PBEsol+DMFT gives VW2GeSi5 (Fmm2, No. 42) a Sommerfeld constant of 8.037 mJ/(mol K²). r2SCAN predicts that Mn2GeSe4 (Pnma, No. 62) has a Cv(50 K) of 65.1 J/(mol K), a Cv(100 K) of 122.5 J/(mol K), a Cv(200 K) of 157.5 J/(mol K), a Cv(298 K) of 166.6 J/(mol K), a Cv(600 K) of 172.2 J/(mol K) and a Cv(1000 K) of 173.6 J/(mol K).